Calculated properties

Q: What does r2SCAN+rVV10 give for monoclinic Tl3Pr2DyTe6 (space group C2/m)?
A: The E(VB) − E(VB−1) is 0.89 eV.

Task: estimate the DFT-PBEsol result for Sc$_{2}$AsSbO$_{8}$ (space group Cmmm).
Answer: atomic volume 11.2 A^3/atom

Task: estimate the PET-OMat-S (machine-learned potential) result for Pt$_{5}$AuP (space group P4/mmm).
Answer: formation energy per atom -0.19 eV/atom

Task: estimate the DFT-HSE06 result for Pt9Ge5As (space group Cmcm) (far pair) (remark: doubtful: it includes the strain energy of another functional's geometry).
Answer: E(pair) − E(isolated defects) 0.011 eV

Task: estimate the DFT-r2SCAN result for Nb$_{4}$W$_{2}$Ge$_{3}$C$_{3}$ (space group C2/c).
Answer: partial DOS of Nb 4d states at E$_{F}$ per eV and Nb atom 0.67, partial DOS of W 5d states at E$_{F}$ per eV and W atom 0.79, partial DOS of Ge 4s states at E$_{F}$ per eV and Ge atom 0.030, partial DOS of Ge 4p states at E$_{F}$ per eV and Ge atom 0.23 and partial DOS of C 2p states at E$_{F}$ per eV and C atom 0.098

Q: What does r2SCAN+SOC give for Hf$_{3}$V$_{2}$Ge$_{3}$ (space group P6$_{3}$/mcm)?
A: The magnetic anisotropy constant K is -3.91 MJ/m³ and the magnetic anisotropy ΔE is -1.6 meV per magnetic atom.

Q: What does DFT-HSE06 give for AgHg$_{2}$BSe$_{4}$ (space group I$\bar{4}$)?
A: The CBM effective mass is 0.07 mₑ.

Q: What does r2SCAN+U give for Ni3(AsO4)2 (space group Cmce) (at 600 K)?
A: The phonon frequency below which 50% of the heat is carried for a grain size of 100 nm is 92 cm-1 and the phonon frequency below which 90% of the heat is carried for a grain size of 100 nm is 202 cm-1.

Task: estimate the DFT-r2SCAN result for Ca on Al's site next to a vacancy of Al in alpha-Al2O3 (space group R-3c) (remark: Ca_Al–v_Al(-4) may not be converged; Ca_Al–v_Al can rearrange into a lower defect; v_Al can rearrange into a lower defect).
Answer: E$_{bind}$ (Ca$_{Al}$[-] + Vac$_{Al}$[3-] -> (Ca$_{Al}$-Vac$_{Al}$)[4-], positive means attraction) -0.82 eV

Task: estimate the r2SCAN+D3(BJ)-ATM result for Lu$_{2}$VAsO$_{8}$ (space group I$\bar{4}$m2).
Answer: atomic volume 12.6 A^3/atom

Task: estimate the DFT-r2SCAN result for Na$_{4}$Be$_{4}$AsP$_{3}$ (space group I4mm) (P = 3 GPa).
Answer: lattice parameter along the a axis 5.292 Å, c-axis lattice parameter 13.11 Å, mass per unit volume 2.677 g/cc, average nearest-neighbor distance ⟨d$_{NN}$⟩ 2.442 Å, minimum distance from As to its nearest neighbors 2.323 Å and first-shell As bond distance (max.) 2.323 Å

Q: What does DFT-r2SCAN give for Cd3ZnS4 (space group P-43m) (remark: signs depend on the cell's orientation)?
A: The NLO coefficient d14 is 14.4 pm/V.

Task: estimate the r2SCAN+U result for MgTi2O4 (space group I41/a).
Answer: average Bader charge of Mg 1.75 e, average Bader charge of Ti 2.03 e and average Bader charge of O -1.45 e

Task: estimate the r2SCAN+rVV10 result for Cu2HgZnBr6 (space group C2).
Answer: modulus of rigidity 9 GPa and Young modulus 24.1 GPa

Q: What does r2SCAN shifted to the HSE06 gap+SOC give for RbPbIBr$_{2}$ (space group P4/mbm)?
A: The static index of refraction (electronic only) is 2.23, the high-frequency dielectric constant is 4.99, the real refractive index (589 nm) is 2.54, the long-wavelength birefringence is 0.364, the birefringence at 589 nm is 0.743 and the direct absorption edge (α = 1 μm⁻¹) is 1.38 eV.

Task: estimate the r2SCAN+SOC result for holes in CaHgO$_{2}$ (space group R$\bar{3}$m).
Answer: Seebeck coefficient at 900 K and a carrier concentration of 1e+18 cm⁻³ 766 μV/K, Seebeck coefficient at 900 K and a carrier concentration of 1e+19 cm⁻³ 568 μV/K, Seebeck coefficient at 900 K and a carrier concentration of 1e+20 cm⁻³ 373 μV/K and Seebeck coefficient at 900 K and a carrier concentration of 1e+21 cm⁻³ 197 μV/K

Task: estimate the DFT-r2SCAN result for Fe$_{2}$CoPt$_{6}$ (space group Fmmm).
Answer: elastic modulus c$_{11}$ 315 GPa, elastic modulus c$_{12}$ 186 GPa, elastic modulus c$_{13}$ 207 GPa, elastic modulus c$_{22}$ 327 GPa, elastic modulus c$_{23}$ 181 GPa and elastic modulus c$_{33}$ 317 GPa

Q: What does DFT-HSE06 give for SrAuZnSi2 (space group I-4m2)?
A: The bulk modulus B$_{0}$ is 82 GPa.

Q: What does r2SCAN+U give for trirutile Ta$_{2}$VO$_{6}$?
A: The formation energy per atom is -3.03 eV/atom.

Q: What does r2SCAN+rVV10 with HSE06 band edges give for A-type sesquioxide-structured La$_{2}$O$_{3}$(0001) with a Sn(100) overlayer?
A: The Schottky barrier height for electrons is 1.95 eV.

Task: estimate the r2SCAN with HSE06 band edges result for crystalline Ni3Nb on amorphous Al2O3 (remark: a learned potential made the glass; doubtful).
Answer: Schottky barrier height for holes 4.094 eV

Q: What does r2SCAN+U+rVV10 give for NaTlNiCl6 (space group P-31c)?
A: The N$_{v}$ at 300 K is 9.7e+20 cm⁻³, the energy separation to the next valence band of the same spin is 0.00 eV and the energy distance to the opposite-spin VBM is 0.11 eV.

Q: What does DFT-PBEsol give for Na2CaHfTe4 (sodium calcium hafnium telluride) (space group P2/m, monoclinic) (at 8 GPa)?
A: The atomic volume is 24.9 A^3/atom.

Task: estimate the DFT-r2SCAN result for tetragonal PrCu2P2 (space group P4/nmm).
Answer: magnetic moment 0.44 μ_B/atom